Compound	Symmetry	Theory	Result
Nb-W-Zn compound Nb₂WZn	P4/mmm	r2SCAN	electrons per atom (filled shells, Nb 4d) 4.4; band centre from the Fermi level (filled shells, Nb 4d) -2.33 eV; electrons per atom (filled shells, W 5d) 5.0; band centre from the Fermi level (filled shells, W 5d) -2.36 eV; electrons per atom (filled shells, Zn 3d) 9.9; band centre from the Fermi level (filled shells, Zn 3d) -7.37 eV
C₁₆H₁₆N₂O₂S	P1̄	r2SCAN+rVV10	electrons per atom (filled shells, N 2p) 3.6; band centre from the valence band top (filled shells, N 2p) -6.38 eV; electrons per atom (filled shells, S 3p) 4.4; band centre from the valence band top (filled shells, S 3p) -1.35 eV
CoFe2(PO4)3	R-3c	r2SCAN+U	electrons per atom (filled shells, Co 3d) 6.8; band centre from the valence band top (filled shells, Co 3d) -4.98 eV; electrons per atom (filled shells, Fe 3d) 5.6; band centre from the valence band top (filled shells, Fe 3d) -5.52 eV; electrons per atom (filled shells, P 3p) 1.0; band centre from the valence band top (filled shells, P 3p) -5.14 eV
Co-Zn-Ga compound CoZn₂Ga	Pmmn	r2SCAN	electrons per atom (filled shells, Co 3d) 8.2; band centre from the Fermi level (filled shells, Co 3d) -1.55 eV; electrons per atom (filled shells, Zn 3d) 9.9; band centre from the Fermi level (filled shells, Zn 3d) -7.93 eV; electrons per atom (filled shells, Ga 4s) 1.4; band centre from the Fermi level (filled shells, Ga 4s) -7.42 eV
CsLu3Cu2Te6	C2/m	r2SCAN+rVV10	electrons per atom (filled shells, Cs 5p) 6.0; band centre from the valence band top (filled shells, Cs 5p) -9.45 eV; electrons per atom (filled shells, Lu 5d) 2.0; electrons per atom (filled shells, Lu 4f) 14; band centre from the valence band top (filled shells, Lu 4f) -5.52 eV; electrons per atom (filled shells, Cu 3d) 9.8
C₂₁H₁₉P	P1	r2SCAN+rVV10	electrons per atom (filled shells, C 2p) 3.1; band centre from the valence band top (filled shells, C 2p) -5.19 eV; electrons per atom (filled shells, H 1s) 0.7; band centre from the valence band top (filled shells, H 1s) -5.82 eV; electrons per atom (filled shells, P 3p) 3.0; band centre from the valence band top (filled shells, P 3p) -3.29 eV
bismuth zinc vanadium oxide BiZnVO₅	P2₁/c	r2SCAN	electrons per atom (filled shells, Bi 6s) 1.7; band centre from the valence band top (filled shells, Bi 6s) -7.84 eV; electrons per atom (filled shells, Bi 6p) 1.3; band centre from the valence band top (filled shells, Bi 6p) -3.27 eV; electrons per atom (filled shells, Zn 3d) 9.9; band centre from the valence band top (filled shells, Zn 3d) -4.10 eV
calcium aluminum silicide Ca₈Al₂Si	Immm	r2SCAN	electrons per atom (filled shells, Al 3p) 3.9; band centre from the Fermi level (filled shells, Al 3p) -1.16 eV; electrons per atom (filled shells, Si 3p) 4.3; band centre from the Fermi level (filled shells, Si 3p) -1.97 eV